Simulation summary

formula & symmetry & case & theory & remark & result \\
\hline
intermetallic BaCa3Mg2 & P4/mmm, no. 123 & - & r²SCAN & - & bulk modulus B 18 GPa \\
potassium vanadium chloride (KVCl5) & Imm2, no. 44 & - & r²SCAN+U+rVV10 & - & electric field gradient (EFG) V_zz at potassium nuclei -1.15 ×10²¹ V/m²; K quadrupolar asymmetry parameter η_Q 0.56; K quadrupolar coupling constant C_Q (absolute value) 1.68 MHz; position of the highest-frequency peak in the potassium NQR spectrum 0.884 MHz; electric field gradient (EFG) V_zz at vanadium nuclei 8.12 ×10²¹ V/m²; V quadrupolar asymmetry parameter η_Q 0.76 \\
Pr4O4(AsO4)Br & P42/m & - & r²SCAN & - & Br quadrupolar coupling constant C_Q (absolute value) 70.0 MHz; position of the highest-frequency peak in the bromine NQR spectrum 35.1 MHz \\
GaS/SnS2 bilayer & - & - & r²SCAN+rVV10 & - & binding energy E_b 12.5 meV Å⁻²; interlayer distance 3.48 Å; potential step due to the interface dipole -0.0173 eV \\
strontium tantalum nitride (Sr2TaN3) & C2/c, no. 15 & H interstitial (H_i) & DD-RSH-CAM & - & transition level ε(+/−) measured from the VBM 2.74 eV; transition level ε(+/−) measured down from the CBM 1.26 eV \\
WTe2 & R3m & - & r²SCAN and r²SCAN+rVV10 & signs depend on the cell's orientation & Pockels tensor component r33 (electronic part) 1.92 pm/V; Pockels tensor component r22 (electronic part) 0.36 pm/V; Pockels tensor component r51 (electronic part) 0.16 pm/V; Pockels tensor component r13 (electronic part) 0.07 pm/V \\
lead tin sulfide (PbSn3S4) & Pm, no. 6 & - & HSE & - & calculated minimum vertical gap between the valence and conduction bands 1.15 eV; calculated band gap including spin-orbit coupling 0.72 eV; calculated spin-orbit-corrected direct band-gap energy 1.02 eV \\
ZrO(C2O4) & C2/c, no. 15 & - & HSE06+D3 & - & average volume per atom 12.7 Å³/atom \\
intermetallic Sc2In & P6_3/mmc, no. 194 & In–Sc exchange defect, charge: 0 & r²SCAN & - & swap energy ΔE_swap for two nearby atoms 1.96 eV \\
calcium gold germanide (Ca2Au6Ge) & P-3m1, no. 164 & - & r²SCAN & - & Ca-3d N(E_F) per eV per Ca atom 0.28; Au-5d N(E_F) per eV per Au atom 0.074; Ge-4s N(E_F) per eV per Ge atom 0.11; Ge-4p N(E_F) per eV per Ge atom 0.43 \\
titanium chromium silicide (TiCrSi) & P-62m, no. 189 & - & r²SCAN & - & average Bader charge of Ti 1.30 e; average Bader charge of Cr 0.19 e; average Bader charge of Si -1.50 e \\
intermetallic Mg2Hf3Pt3 & P6_3/mcm, no. 193 & - & r²SCAN & - & ⟨V_Bader⟩(Mg) 5.5 Å3; ⟨V_Bader⟩(Hf) 15.5 Å3; ⟨V_Bader⟩(Pt) 29.8 Å3 \\